First-principles data

When TlLu(CO3)2 (space group C2/c) is calculated with r2SCAN, the second-order elastic constant C44 is 9.2 GPa, the second-order elastic constant C55 is 12.5 GPa, the second-order elastic constant C66 is 78.8 GPa, the second-order elastic constant C15 is 11.4 GPa, the second-order elastic constant C25 is -2.1 GPa and the second-order elastic constant C35 is 6.9 GPa.
We ran r2SCAN on yttrium aluminum germanide (Y3AlGe3) (space group Cmcm, orthorhombic) and found that its ratio of absorption cross-section to particle volume for a small sphere suspended in water at wavelengths of 400 to 700 nm is 13 μm²/μm³ and its ratio of absorption cross-section to particle volume for a small sphere suspended in water at wavelengths of 700 to 1350 nm is 5.0 μm²/μm³.